At the r2SCAN level, amorphous Fe₈₃P₁₇ (remark: a learned potential made the glass; some cells are partly ordered) shows a harmonic phonon specific heat at 100 K of 0.247 J g⁻¹ K⁻¹, a harmonic phonon specific heat at 150 K of 0.342 J g⁻¹ K⁻¹, a harmonic phonon specific heat at 200 K of 0.393 J g⁻¹ K⁻¹, a harmonic phonon specific heat at 250 K of 0.421 J g⁻¹ K⁻¹, a harmonic phonon specific heat at 300 K of 0.439 J g⁻¹ K⁻¹ and a harmonic phonon specific heat at 400 K of 0.457 J g⁻¹ K⁻¹. According to r2SCAN+rVV10, amorphous Ge₂₈Sb₁₆Se₂₇Te₂₉ (remark: a learned potential made the glass) has a harmonic phonon specific heat at 100 K of 0.195 J g⁻¹ K⁻¹, a harmonic phonon specific heat at 150 K of 0.223 J g⁻¹ K⁻¹, a harmonic phonon specific heat at 200 K of 0.235 J g⁻¹ K⁻¹, a harmonic phonon specific heat at 250 K of 0.242 J g⁻¹ K⁻¹, a harmonic phonon specific heat at 300 K of 0.245 J g⁻¹ K⁻¹ and a harmonic phonon specific heat at 400 K of 0.249 J g⁻¹ K⁻¹. According to r2SCAN+rVV10, an amorphous solid of 71.0% B2O3, 20.0% BaO, 9.0% Al2O3 by moles (remark: a learned potential made the glass) has a harmonic phonon specific heat at 100 K of 0.282 J g⁻¹ K⁻¹, a harmonic phonon specific heat at 150 K of 0.396 J g⁻¹ K⁻¹, a harmonic phonon specific heat at 200 K of 0.498 J g⁻¹ K⁻¹, a harmonic phonon specific heat at 250 K of 0.590 J g⁻¹ K⁻¹, a harmonic phonon specific heat at 300 K of 0.671 J g⁻¹ K⁻¹ and a harmonic phonon specific heat at 400 K of 0.803 J g⁻¹ K⁻¹. According to r2SCAN+rVV10, amorphous C₀.₅₄Si₀.₄₆ (2.572 g/cc) (remark: a learned potential made the glass; the glass is under strong stress) has a harmonic phonon specific heat at 100 K of 0.167 J g⁻¹ K⁻¹, a harmonic phonon specific heat at 150 K of 0.348 J g⁻¹ K⁻¹, a harmonic phonon specific heat at 200 K of 0.519 J g⁻¹ K⁻¹, a harmonic phonon specific heat at 250 K of 0.664 J g⁻¹ K⁻¹, a harmonic phonon specific heat at 300 K of 0.780 J g⁻¹ K⁻¹ and a harmonic phonon specific heat at 400 K of 0.941 J g⁻¹ K⁻¹. According to r2SCAN+rVV10, amorphous Si55Ge19Nb15Ga11 oxide (remark: a learned potential made the glass) has a harmonic phonon specific heat at 100 K of 0.236 J g⁻¹ K⁻¹, a harmonic phonon specific heat at 150 K of 0.353 J g⁻¹ K⁻¹, a harmonic phonon specific heat at 200 K of 0.448 J g⁻¹ K⁻¹, a harmonic phonon specific heat at 250 K of 0.525 J g⁻¹ K⁻¹, a harmonic phonon specific heat at 300 K of 0.588 J g⁻¹ K⁻¹ and a harmonic phonon specific heat at 400 K of 0.681 J g⁻¹ K⁻¹. According to r2SCAN+rVV10, amorphous Ta₀.₄₄Si₀.₃₁Hf₀.₂₅O₂.₂₂ (remark: a learned potential made the glass) has a harmonic phonon specific heat at 100 K of 0.139 J g⁻¹ K⁻¹, a harmonic phonon specific heat at 150 K of 0.206 J g⁻¹ K⁻¹, a harmonic phonon specific heat at 200 K of 0.259 J g⁻¹ K⁻¹, a harmonic phonon specific heat at 250 K of 0.300 J g⁻¹ K⁻¹, a harmonic phonon specific heat at 300 K of 0.332 J g⁻¹ K⁻¹ and a harmonic phonon specific heat at 400 K of 0.378 J g⁻¹ K⁻¹. At the r2SCAN+rVV10 level, amorphous Mg₀.₃₆Al₀.₃₃Si₀.₃₁O₁.₄₇₅ (remark: a learned potential made the glass) shows a harmonic phonon specific heat at 500 K of 1.02 J g⁻¹ K⁻¹ and a harmonic phonon specific heat at 600 K of 1.08 J g⁻¹ K⁻¹. According to r2SCAN, amorphous B₁₂Fe₆₃Nb₇Si₁₈ (remark: a learned potential made the glass) has a harmonic phonon specific heat at 100 K of 0.231 J g⁻¹ K⁻¹, a harmonic phonon specific heat at 150 K of 0.330 J g⁻¹ K⁻¹, a harmonic phonon specific heat at 200 K of 0.390 J g⁻¹ K⁻¹, a harmonic phonon specific heat at 250 K of 0.426 J g⁻¹ K⁻¹, a harmonic phonon specific heat at 300 K of 0.449 J g⁻¹ K⁻¹ and a harmonic phonon specific heat at 400 K of 0.476 J g⁻¹ K⁻¹.